orthorhombic Cs2Te5 (#63), holes; r2SCAN with spin–orbit coupling (remark: The undoped crystal's own electrons and holes change the coefficient by 10 μV/K or more up to 10¹⁸ per cm³ at 600 K and up to 10¹⁹ at 900 K, and the second set's often at heavier doping and lower temperature too. Those values, of which some even have their sign reversed, hang on the gap, and on giving electrons and holes the same relaxation time. r2SCAN usually makes a gap too narrow. HSE06 gives these bands a gap of 0.83 eV); Seebeck coefficient at 600 K and a carrier concentration of 1e+18 cm⁻³ 325 μV/K; Seebeck coefficient at 600 K and a carrier concentration of 1e+19 cm⁻³ 324 μV/K; Seebeck coefficient at 600 K and a carrier concentration of 1e+20 cm⁻³ 163 μV/K; Seebeck coefficient at 600 K and a carrier concentration of 1e+21 cm⁻³ 83 μV/K